Simulation summary

Q: What does PBEsol give for Mo4Co3Ir in Pmm2?
A: The cell volume V (8 atoms) is 104.6 Å³ and the volume per atom is 13.08 Å³.

Q: What does vdW-DF-cx give for AgBa2ReO6 in Fm-3m?
A: The unit cell volume is 598.4 Å³ and the number of formula units Z is 4.

Q: What does EAM (force field) give for Ti3Cu2 in I4/mmm?
A: The cell volume (10 atoms) is 154.4 Å³.

Task: estimate the r2SCAN result for SiGe in P3m1.
Answer: conventional cell volume (6 atoms) 128.2 Å³

Q: What does PBE+U give for K2NaNi2O4 in C2/c?
A: The unit cell volume (36 atoms) is 613.8 Å³.

Task: estimate the r2SCAN result for cubic perovskite KMgF3.
Answer: unit-cell volume (5 atoms) 63.10 Å³

Task: estimate the MACE-MPA-0 (machine-learned potential) result for ScCu7O12 in Im-3.
Answer: unit cell volume 390.0 Å³ and number of atoms in the cell 40

Q: What does PBEsol give for HfN in P63/mmc?
A: The volume of the unit cell (4 atoms) is 45.84 Å³.

Q: What does PBEsol give for Zn3Co in I4/mmm?
A: The cell volume is 98.42 Å³ and the number of atoms in the cell is 8.

Q: What does LDA give for Cd2AsBr in R3m?
A: The unit-cell volume (hexagonal axes) is 348.7 Å³, the number of atoms in the cell is 12 and the volume per atom is 29.06 Å³.

Task: estimate the PBEsol result for AgCuAl3 in P3m1.
Answer: cell volume V 80.02 Å³ and number of formula units Z 1

Task: estimate the r2SCAN result for MgCN2 in R-3m.
Answer: volume of the unit cell (hexagonal axes) 130.3 Å³, number of formula units Z 3 and volume per atom 10.86 Å³